- amorphous La–Hf–O (18.2 at.% La, 18.2 at.% Hf and 63.6 at.% O), interstitial N atom (N_i), avg. over sites: HSE06 (remark: this method missed its lab check; a learned potential made the glass) ε_vert(-3→-2) − E_VBM 1.15 eV, vertical trap depth below the conduction band edge for q = -3 → -2 4.18 eV